Crystal; Symmetry; Method; Mean strength of the 4f shell's mixing over the 3 eV below the Fermi level [meV]
GaCe2B9; Cmmm; GGA-PBEsol; 90